DFT results

## perovskite KZnF₃ (Pm3̄m)
r2SCAN+rVV10 results
magnetic moment: 0.00 μB per formula unit

## CsY₃Ru₈Ge₄Si₂As₂ (P4mm)
r²SCAN results
magnetic moment: 0.00 μB/formula unit

## Fe₃Co₃PdNi₅ (Pmm2)
SOGGA results
remark: another spin order may be lower
total magnetic moment: 16.73 μB/formula unit

## LiNiO₂ (Cc)
r2SCAN+U results
total magnetic moment: 0.00 μB per formula unit

## CsLu₂F₇ (R3̄m)
r²SCAN results
net magnetic moment: 0.00 μB/formula unit

## WOs₂Al₃Ge₂ (P4/mmm)
r²SCAN results
net magnetic moment: 0.00 μB/formula unit

## BaAuP (P6₃/mmc)
r2SCAN+rVV10 results
net moment: 0.00 μB/formula unit

## SrNi2(AsO4)2 (R-3)
r2SCAN+U results
total magnetization: 0.00 μB per formula unit

## V₁₁MnB₆C₂ (P2/m)
GGA-PBE results
net magnetic moment: 0.00 μB per formula unit

## CoRhFeGa (Pmmm)
TM results
remark: another spin order may be lower
total spin moment per formula unit: 4.61 μB

## RbTaO₃ (C2/m)
r²SCAN results
magnetic moment: 0.00 μB/formula unit

## NaVWI₆ (P4₂/m)
HSE results
net moment: 0.00 μB/formula unit

## LiSbS2 (Cc)
r²SCAN results
net magnetic moment: 0.00 μB per formula unit

## Li₃UO₃N (P6₃/mmc)
r²SCAN results
total magnetic moment per formula unit: 0.00 μB

## Zn4MoO5 (P42/mmc)
r2SCAN+U results
total spin moment per formula unit: 0.00 μB

## AlCoCu2 (P4mm)
WC results
magnetic moment: 0.03 μB/formula unit

## Sb2TeSe2 (C2/m)
r2SCAN+rVV10 results
magnetic moment: 0.00 μB per formula unit

## ZrTiB4 (P6/mmm)
r2SCAN+rVV10 results
total magnetic moment per formula unit: 0.00 μB

## HfZrIr₆ (P4/mmm)
r²SCAN results
net magnetic moment: 0.00 μB per formula unit

## Sr₂RuRhO₆ (R3̄)
r2SCAN+SOC results
magnetic moment per formula unit: 2.99 μB

## NbCrCo₂ (P4/mmm)
r²SCAN results
total magnetic moment: 5.02 μB per formula unit

## Rh₂Fe₃ (I4/mmm)
GGA-PBEsol results
total magnetic moment: 10.71 μB per formula unit

## Na₂Mn₄CdP₄ (Pmm2)
r²SCAN results
total magnetic moment: 0.00 μB per formula unit

## SrNiSe₂O₆ (C2/c)
PBE+U results
remark: another spin order may be lower
total magnetic moment per formula unit: 2.0 μ_B